Simulation summary

Ni3Cu3Al2 [Pmm2] / r²SCAN / volume of the conventional unit cell (8 atoms) 91.76 Å³
rhombohedral RaSSrTe [R3m] / PET-MAD-S 1.6 (machine-learned potential) / volume of the conventional unit cell (hexagonal axes, Z = 3) 438.1 Å³ / volume per atom 36.51 Å³
KAuTe [P63/mmc] / HSE12s / volume of the conventional unit cell (Z = 2) 189.4 Å³
L12 titanium trialuminide [Pm-3m] / LDA / volume of the conventional unit cell 59.96 Å³ / number of formula units Z 1
InGa3N4 [Amm2] / GGA-PBEsol / volume of the conventional unit cell 197.8 Å³ / number of formula units Z 2 / volume per atom 12.36 Å³
orthorhombic S3SeZn4 [Imm2] / rev-vdW-DF2 / volume of the conventional unit cell 310.5 Å³ / number of formula units Z 2 / volume per atom 19.40 Å³
cotunnite-type barium hydride / r²SCAN / volume of the conventional unit cell (Z = 4) 222.1 Å³ / volume per atom 18.51 Å³
orthorhombic As2MoTa [Imm2] / GGA-PBEsol / volume of the conventional unit cell (Z = 2) 131.8 Å³